We ran r²SCAN+U+rVV10 on Mn4AsBr5 in C2 and found that its magnetic moment per formula unit is 0.00 μB.
When LiCu2AuF8 in P-1, triclinic is calculated with r2SCAN meta-GGA, the net moment per formula unit is 0.00 μB.
We ran r2SCAN meta-GGA on TiNbO4 in I-4m2 and found that its magnetic moment is 0.76 μB/formula unit.
We ran DFT-LDA on CoNi5Al in I4mm, tetragonal (remark: another spin order may be lower) and found that its magnetic moment per formula unit is 3.64 μB.
When MgNi2Bi in P-3, trigonal is calculated with r²SCAN+rVV10 (remark: the magnetic order is undecided), the net moment per formula unit is 0.75 μB.
We ran r2SCAN meta-GGA on ScAlSi2 in P-3m1, trigonal and found that its magnetic moment is 0.00 μB/formula unit.
When La4Y15Sc in P4/mmm, tetragonal is calculated with r2SCAN meta-GGA, the total spin moment is 0.00 μB/formula unit.
When LiCu3S2 in C2/m, monoclinic is calculated with r²SCAN+rVV10, the magnetic moment is 0.00 μB/formula unit.
We ran r2SCAN meta-GGA on LaRhAsN in P4/nmm, tetragonal and found that its total spin moment per formula unit is 0.1 μB.
When inverse Heusler Mn2CoGe in F-43m is calculated with r2SCAN meta-GGA, the magnetic moment is 7.36 μB per formula unit.
We ran r2SCAN meta-GGA on YPtSb in F-43m and found that its magnetic moment is 0.00 μB/formula unit.
When KCuUSe4 in P21/m is calculated with r²SCAN+rVV10, the magnetic moment per formula unit is 0.00 μB.
We ran HSE06 hybrid DFT on Tl2CdSiTe4 in I-42m, tetragonal and found that its magnetic moment is 0.00 μB/formula unit.
When ZrNi4Sn in F-43m is calculated with r2SCAN meta-GGA, the total spin moment is 0.64 μB/formula unit.
When CaMn3CoB in P6/mmm, hexagonal is calculated with r2SCAN meta-GGA, the total spin moment is 11.04 μB per formula unit.
When Li2MnN2 in Ibam, orthorhombic is calculated with r2SCAN meta-GGA, the net magnetic moment is 0.00 μB per formula unit.
When SrCaFePbO6 in F-43m is calculated with DFT (PBEsol) (remark: another spin order may be lower), the magnetic moment is 3.36 μB/formula unit.
We ran r²SCAN+rVV10 on CaCuF4 in I4/mcm, tetragonal and found that its total magnetic moment is 0.00 μB/formula unit.
We ran AM05 on Heusler Ni2VSn in Fm-3m, cubic (remark: in its own antiferromagnetic order) and found that its total spin moment is 0.00 μB per formula unit.
When GeAs2Te4 in R-3m is calculated with r²SCAN+D4, the total spin moment per formula unit is 0.00 μB.
We ran r²SCAN+U on NiTeO4 in P2_12_12, orthorhombic and found that its total magnetic moment is 0.00 μB per formula unit.
We ran r2SCAN meta-GGA on KEuP4O12 in P2_1, monoclinic and found that its total spin moment per formula unit is 6.00 μB.
We ran r²SCAN+rVV10 on TaSeF3 in Cc, monoclinic and found that its total magnetic moment is 0.00 μB per formula unit.
We ran r2SCAN meta-GGA on Sr2Pb2HoCu3O8 in P4/mmm, tetragonal (remark: 4f moments left out) and found that its total magnetic moment is 0.00 μB per formula unit.